Within HSE06, Ti4Ru6Bi2SbAs (space group Cm) is found to have an energy of mixing from Ti2Ru3BiSb and Ti2Ru3BiAs in the R3m structure of 3.886 meV/atom.